Calculated properties

| crystal | space group | functional | remark | result |
|---|---|---|---|---|
| CsRbBr2F2 | I4mm, No. 107 | HSE06 | - | conventional cell volume 358.3 Å³; number of formula units Z 2 |
| ZrNb5C5 | C2/m | r2SCAN | - | unit-cell volume 273.7 Å³; number of atoms in the cell 22; volume per atom 12.44 Å³ |
| Sc2AlN3 | Cmc21 | PET-OMat-S (machine-learned potential) | - | unit-cell volume (Z = 4) 300.4 Å³; volume per atom 12.52 Å³ |
| Ag2ScCl7 | P-1, No. 2 | r²SCAN+rVV10 | - | cell volume (40 atoms) 999.2 Å³; volume per atom 24.98 Å³ |
| Hf15SiO32 | P1, No. 1 | r²SCAN+rVV10 | - | cell volume V (Z = 1) 543.4 Å³; volume per atom 11.32 Å³ |
| Mo6GaSi | Pm-3, No. 200 | PBEsol | - | unit cell volume (8 atoms) 116.6 Å³ |
| Heusler TaCo2Ga | - | PET-OMat-S (machine-learned potential) | - | unit cell volume (Z = 4) 210.8 Å³ |
| CaRuSn4 | I4/mcm, No. 140 | r2SCAN | - | volume of the conventional unit cell 586.6 Å³; number of atoms in the cell 24; volume per atom 24.44 Å³ |
| Ta3Pd | Pm-3n, No. 223 | r²SCAN+rVV10 | - | unit-cell volume 136.5 Å³; number of atoms in the cell 8; volume per atom 17.06 Å³ |
| Sr2YSbO6 | P2_1/c, No. 14 | r2SCAN | - | conventional cell volume 281.2 Å³; number of formula units Z 2 |
| baddeleyite (ZrO2) | - | RPBE | - | unit cell volume 147.5 Å³; number of atoms in the cell 12 |
| TeCl2 | P4_2/mnm, No. 136 | r²SCAN+D3(BJ) | doubtful | conventional cell volume 234.0 Å³; number of formula units Z 2 |
| Pt2TeS3 | P-3m1, No. 164 | HSE06+D3(BJ) | doubtful: it relaxed to a cell whose proportions differ from the given one's by over 8% | unit-cell volume 228.3 Å³; number of atoms in the cell 12 |
| Eu2Zn3Si | Pmc2_1, No. 26 | PBE+U | - | cell volume V (12 atoms) 268.2 Å³; volume per atom 22.35 Å³ |
| TiOsGe | Ima2, No. 46 | r2SCAN | - | unit-cell volume 538.6 Å³; number of formula units Z 12 |
| Ag2HgGeSeS3 | Cm, No. 8 | HSE06 | - | unit-cell volume (Z = 2) 386.1 Å³ |
| HfNi2Ru4Zn | Amm2, No. 38 | PET-OMAD-S (machine-learned potential) | - | unit cell volume 215.2 Å³; number of formula units Z 2 |
| Ge5S3Te2 | R-3m, No. 166 | SevenNet-l3i5 (machine-learned potential) | - | cell volume V (hexagonal axes) 685.6 Å³; number of atoms in the cell 30; volume per atom 22.85 Å³ |
| IrPt | Pm-3m, No. 221 | vdW-DF2 | - | unit cell volume (2 atoms) 33.92 Å³; volume per atom 16.96 Å³ |
| YSc2Cu | Cmcm, No. 63 | PBEsol | - | unit-cell volume 355.5 Å³; number of atoms in the cell 16 |
| corderoite (Hg3S2Cl2) | I2_13, No. 199 | r2SCAN | - | conventional cell volume (Z = 4) 741.4 Å³ |
| Pd2TaGa | Fm-3m, No. 225 | r2SCAN | - | unit cell volume (16 atoms) 248.6 Å³; volume per atom 15.54 Å³ |
| CsLiAg2Br4 | I222 | r²SCAN+rVV10 | - | unit cell volume 488.8 Å³; number of atoms in the cell 16; volume per atom 30.55 Å³ |
| TiMo2SiC4 | P3m1, No. 156 | LAK | - | unit cell volume 99.52 Å³; number of atoms in the cell 8 |